First-principles data

| formula | space group | system | method | surface energy [J/m²] |
|---|---|---|---|---|
| Fe8Co2Ga | C2/m | (201) surface | r2SCAN meta-GGA | 2.37 |